Simulation summary

With PET-OMAD-S (machine-learned potential), we obtain for hexagonal LiYSi (P-62m) a unit cell volume of 174.9 Å³ and a number of formula units Z of 3.
With vdW-DF2, we obtain for rhombohedral Ga<sub>3</sub>InP<sub>2</sub>Sb<sub>2</sub> (R3m) a unit cell volume (hexagonal axes) of 701.1 Å³, a number of formula units Z of 3 and a volume per atom of 29.21 Å³.